First-principles data

| Crystal | Symmetry | Case | Functional | Remark | Result |
|---|---|---|---|---|---|
| cubic spinel germanium nitride | - | missing germanium atom, Wyckoff 16d, x = 0.5, y = 0.5, z = 0.5, at equilibrium with the competing phases the host would decompose into | r²SCAN with HSE06 band edges | - | defect formation energy ΔH_D,q (q = -3, E_F = E_V) 12.67 eV; defect formation energy ΔH_D,q (q = -4, E_F = E_V) 14.96 eV |
| C4 Fe16 Si1 | No. 12 | - | r2SCAN | - | Fe–C nearest-neighbor distance 1.96 Å; Fe–Si nearest-neighbor distance 2.42 Å |
| Ibam SiSe2(010) on Pmmn CrSBr(001) | - | - | r²SCAN+rVV10 | - | work of separation W_sep 0.15 J m⁻²; minimum distance across the interface d_min 3.66 Å; interfacial dipole energy -0.02 eV |
| In2W3N6 | P6322 | - | HSE06 | - | computed electronic band gap 0.00 eV |
| Al1 In3 Sc2 | No. 65 | - | r2SCAN | - | mean atomic volume 21.4 A^3/atom |
| Ca3 Ge1 | No. 63 | - | r2SCAN | - | average atomic basin volume of calcium from Bader analysis 21.6 Å3; average atomic basin volume of germanium from Bader analysis 54.4 Å3 |
| K2Mg2TeO6 | C2/m | - | r2SCAN | - | incompressibility 82 GPa |
| Dy2 O13 Te5 | No. 2 | - | r²SCAN+rVV10 shifted to the HSE06 gap | - | n_∞ 2.08; ε_∞ 4.33; refractive index at 589 nm 2.14; long-wavelength Δn 0.064; birefringence Δn at 589 nm 0.073; Abbe coefficient 25 |
| Li1 N1 O1 Si1 | No. 29 | - | r2SCAN | - | c-axis hole effective mass 1.9 m₀; m_h* (∥ b) 3.1 m₀; hole effective mass along [100] 4.8 m₀ |
| Ga2 O6 Te1 Zn1 | No. 15 | - | r2SCAN | - | zinc electric field gradient (V_zz) 5.01 ×10²¹ V/m²; asymmetry parameter η of the Zn EFG tensor 0.58; magnitude of e²qQ/h at the Zn site 14.8 MHz; Zn NQR frequency ν_NQR (highest line) 4.19 MHz; gallium electric field gradient (V_zz) 4.40 ×10²¹ V/m²; asymmetry parameter η of the Ga EFG tensor 0.92 |
| Pd1 Rh1 Sc1 Y1 | No. 44 | - | r²SCAN+D3(BJ) | doubtful: it includes the strain energy of another functional's geometry | excess enthalpy over a mechanical mixture of Fm-3m Sc₂RhPd and Fm-3m Y₂RhPd 37.56 meV/atom |
| In1 P1 S3 Se1 | No. 1 | - | PET-OMat-S (machine-learned potential) | - | heat of formation -0.36 eV/atom |
| Rb2MoOBr5 | I4mm | - | r²SCAN+U+rVV10 shifted to the HSE06 gap | - | computed absorption edge offset above E_g 0.11 eV; photon energy at which the direct absorption coefficient reaches 10 μm⁻¹ 2.94 eV; direct absorption coefficient at 589 nm 0.00 per μm; η_max of an ideal 0.5 μm thick solar cell (direct transitions only) 9.2 % |
| Co1 Mo1 Zn2 | No. 99 | - | r2SCAN | - | mean atomic volume 13.3 A^3/atom |
| S2 Se4 Sn2 Ti1 | No. 164 | biaxial ε_∥ = +3%, (0001) plane | r²SCAN+D3(BJ) | - | frequency of the lowest Γ-point optical mode (negative values denote imaginary frequencies) -117.7 cm⁻¹ |
| Hf3ZrS8 | R-3m | self-trapped electron | r²SCAN+rVV10 | no self-trapped carrier was found | self-trapping energy 0.00 eV |
| P5 Te1 Y6 | No. 12 | - | r2SCAN | - | computed fundamental gap including spin–orbit effects 0.00 eV |
| Mo1 Se1 Te1 | No. 164 | - | rev-vdW-DF2 | - | mass per unit volume 7.32 g/cm3; energy above the convex hull of competing phases 27 meV/atom |
| RuAg3 | P-6m2 | - | HSE06 | doubtful | total magnetic moment per atom 0.35 Bohr magnetons per atom |
| Sr2In2O5 | C2/m | holes | r²SCAN with spin–orbit coupling | - | thermoelectric power (TEP) at 600 K with doping of 1e+18 per cubic centimetre 763 μV/K; thermoelectric power (TEP) at 600 K with doping of 1e+19 per cubic centimetre 564 μV/K; thermoelectric power (TEP) at 600 K with doping of 1e+20 per cubic centimetre 367 μV/K; thermoelectric power (TEP) at 600 K with doping of 1e+21 per cubic centimetre 176 μV/K |
| fluorite calcium fluoride | - | lanthanum incorporated on the calcium sublattice | HSE06 | the host may rearrange around La_Ca(-1) | ε(0/-1) − E_v 8.78 eV; E_c − ε(0/-1) 0.67 eV |
| Ag1 Lu1 O2 | No. 194 | - | BEEF-vdW | - | Hill shear modulus 31.81 GPa; Young's modulus E in the Hill approximation 86.58 GPa; single-crystal elastic constant C11 168.1 GPa; single-crystal elastic constant C12 51.07 GPa; single-crystal elastic constant C13 66.10 GPa |
| AgCuPS4 | I-4 | -0.75% biaxial strain in the (001) plane | LDA | - | DOS near E_F (about ±0.2 eV) 0.642 states/eV per atom |
| Al1 Bi1 Ni2 Zr2 | No. 122 | - | r2SCAN | signs depend on the cell's orientation | piezoelectric strain coefficient d14 -0.9 pC/N; piezoelectric strain coefficient d36 -0.2 pC/N |
| Zn5Sc3 | Cmmm | - | HSE06 | - | DOS near E_F (about ±0.2 eV) 0.330 states/eV per atom; Hill shear modulus 45.15 GPa; Young's modulus E in the Hill approximation 113.1 GPa; Poisson's ratio (Voigt–Reuss–Hill average) 0.253; v_L (polycrystal) 5.043 km/s; S-wave velocity of the polycrystalline material 2.902 km/s |
| Bi1 Br6 Mg1 Tl1 | No. 149 | - | LDA | - | θ_D from the mean sound velocity 118.0 K |
| Na2CrHfS4 | P2/m | - | r2SCAN | - | total magnetic moment per atom 0.00 Bohr magnetons per atom |
| Ac1 Mg1 O6 Pu1 | No. 149 | - | r²SCAN+U | - | Ac 6d PDOS per atom integrated over occupied states 0.9; Ac 6d-band center vs. VBM (occupied states) -2.61 eV; Ac 5f PDOS per atom integrated over occupied states 0.4; Ac 5f-band center vs. VBM (occupied states) -1.93 eV; Pu 6d PDOS per atom integrated over occupied states 1.6; Pu 6d-band center vs. VBM (occupied states) -3.46 eV |
| Y₂BiO₂(103) deposited on hexagonal BN(0001) | - | - | r²SCAN+rVV10 | - | minimum distance across the interface d_min 2.94 Å; interfacial dipole energy 0.36 eV |
| Ag2 O2 Pd1 | No. 71 | missing oxygen atom, in equilibrium with the host's decomposition products | r²SCAN with HSE06 band edges | The perfect crystal gains by a distortion that a defect or a carrier set off in another calculation, so it is probably unstable at 0 K, and these numbers are for the undistorted form | E_form (E_F at midgap) 0.74 eV |
| magnesium hexafluorostannate | No. 225 | - | r2SCAN | - | computed minimum direct band gap 6.13 eV |
| As4 Cd1 Ga4 S1 | No. 160 | electrons as charge carriers | HSE06 with spin–orbit coupling | - | maximum power factor divided by relaxation time at room temperature 1.8 ×10¹⁰ W/(m K² s); maximum power factor divided by relaxation time at 600 K 6.4 ×10¹⁰ W/(m K² s) |